* cubic AlOsMoLi (F-43m), -1.2% biaxial strain in the (001) plane: DFT-PBEsol lowest zone-center optical phonon frequency (negative if imaginary) 190.8 cm^-1
* rhombohedral YOH (R-3m): DFT-r2SCAN lowest zone-center optical phonon frequency (negative if imaginary) 132.6 cm^-1, average electronic part of the relative permittivity 4.332, long-wavelength refractive index n∞ averaged over polarisation directions 2.082, birefringence Δn (ne − no) -0.054
* cubic Mg2GeSe4 (Fd-3m), at 1.5 GPa: DFT-PBEsol lowest zone-center optical phonon frequency (negative if imaginary) 48.33 cm^-1
* tetragonal BeC2 (P4_2/mnm): BEEF-vdW lowest zone-center optical phonon frequency (negative if imaginary) -435.9 cm^-1
* RbLiCd3O4 (Cm): DFT-r2SCAN lowest zone-center optical phonon frequency (negative if imaginary) 63.00 cm^-1
* tetragonal Cu2ScYO2Te2 (P4mm), on the lattice of YScCu2O2Se2: r²SCAN+D3(BJ)-ATM lowest zone-center optical phonon frequency (negative if imaginary) 79.30 cm^-1, average electronic part of the relative permittivity 9.357, long-wavelength refractive index n∞ averaged over polarisation directions 3.059
* tetragonal Zn2ZrY (P4/mmm): DFT-PBEsol lowest zone-center optical phonon frequency (negative if imaginary) 117.8 cm^-1, phonon resistivity ρph perpendicular to c at T = 300 K 53.84 μΩ-cm, phonon-limited electrical resistivity ρc at 300 K 82.39 μΩ-cm, electron-phonon coupling strength λ 0.444, mean free path le of conduction electrons at 300 K 3.012 nm
* rhombohedral In2Se (R-3m), on the lattice of In2S: DFT-PBEsol lowest zone-center optical phonon frequency (negative if imaginary) 55.90 cm^-1
* cubic YLa3O (Pm-3m), at 1.5 GPa: DFT (LDA) lowest zone-center optical phonon frequency (negative if imaginary) 91.29 cm^-1
* 1T-ZrS2 (P-3m1): rVV10 lowest zone-center optical phonon frequency (negative if imaginary) 142.2 cm^-1, average lattice thermal conductivity at 300 K 10.07 W m-1 K-1, lattice contribution to the thermal conductivity normal to the c axis at 300 K 13.34 W m-1 K-1, average κL at 300 K (isotopically pure) 10.22 W m-1 K-1 [experiment: thermal conductivity = 2.22 W/(m K)]
* hexagonal Ga5IrSc3 (P-62m): PET-OMat-S (machine-learned potential) lowest zone-center optical phonon frequency (negative if imaginary) 104.2 cm^-1
* trigonal RhKTe2 (P-3m1): DFT-HSE06 lowest zone-center optical phonon frequency (negative if imaginary) 88.24 cm^-1